{"formula": "InNTi2", "sg": "R3m", "case": "-4.5% equibiaxial strain in (11-20)", "xc": "r2SCAN", "c [Å]": 20.25, "density [g cm⁻³]": 6.875, "mean nearest-neighbour (NN) spacing [Å]": 2.231, "smallest first-neighbour distance of indium [Å]": 2.872, "maximum distance from In to its first-shell neighbors [Å]": 3.172, "ε_⊥ (normal to the (11-20) plane) [%]": 3.532, "experimental value": "unstrained InNTi2 (P63/mmc): density 6.54 g/cm³ (theoretical density from lattice parameters)"}
{"formula": "NiAs-type scandium monotelluride", "sg": "P63/mmc", "case": "-1% equibiaxial strain in (10-10)", "xc": "r2SCAN", "c [Å]": 6.861, "density [g cm⁻³]": 5.620, "mean nearest-neighbour (NN) spacing [Å]": 2.940, "smallest first-neighbour distance of tellurium [Å]": 2.940, "maximum distance from Te to its first-shell neighbors [Å]": 2.951, "ε_⊥ (normal to the (10-10) plane) [%]": 1.029, "experimental value": "unstrained ScTe (NiAs type, P63/mmc): a = 4.12, c = 6.748 Å (298 K); unstrained ScTe (hexagonal, P63/mmc): density 5.65 g/cm³ (298 K)"}